DFT results

Within r2SCAN with spin–orbit coupling, half-Heusler TiNiSn (F-43m) (remark: The undoped crystal's own electrons and holes change the coefficient by 10 μV/K or more up to 10¹⁹ per cm³ at 600 K and up to 10²⁰ at 900 K, and the second set's often at heavier doping and lower temperature too. Those values, of which some even have their sign reversed, hang on the gap, and on giving electrons and holes the same relaxation time. HSE06 gives these bands a gap of 0.60 eV) is found to have a undoped Seebeck coefficient with scattering by density of states (300 K) of -591 μV/K, a undoped Seebeck coefficient with scattering by density of states (600 K) of -288 μV/K and a undoped Seebeck coefficient with scattering by density of states (900 K) of -191 μV/K.
N-type carriers in Ag₄CdSi₂S₇ (Cc, No. 9) was studied in HSE06 with spin–orbit coupling, where its Seebeck coefficient at 600 K (doping 1e+18 per cm³) equals -403 μV/K, its Seebeck coefficient at 600 K (doping 1e+19 per cm³) equals -213 μV/K and its Seebeck coefficient at 600 K (doping 1e+20 per cm³) equals -71 μV/K.